Calculated properties

crystal; space group; method; result
LiBaTe2; P4/nmm; r2SCAN+rVV10; "ε_2 at 0.5 eV excluding the intraband (Drude) term 0.21; ε_2 at 0.75 eV excluding the intraband (Drude) term 0.09; ε_2 at 1 eV excluding the intraband (Drude) term 0.11; ε_2 at 1.25 eV excluding the intraband (Drude) term 0.37; ε_2 at 1.5 eV excluding the intraband (Drude) term 0.51; ε_2 at 2 eV excluding the intraband (Drude) term 0.69"
Bi(HSeO3)(SeO3); Cc; r2SCAN+rVV10; constant-volume specific heat (Cv, 298 K) 0.383 kJ/(kg K)
Al2 H6 O7 Rb2; Aea2; r2SCAN + spin-orbit coupling; "valence-band spin splitting Δ_v 0.00 meV; conduction-band spin splitting Δ_c 0.00 meV"
NiPt₆Ga₂ intermetallic; C2/m; r²SCAN; "plasma energy 3.36 eV; root-mean-square Fermi velocity 3.31 ×10⁵ m/s; electrical resistivity times electron MFP 16.5 ×10⁻¹⁶ Ω m²; smallest principal plasma frequency 2.24 eV; largest principal plasma frequency 4.06 eV; figure of merit ρλ along the optimal transport axis 12.0 ×10⁻¹⁶ Ω m²"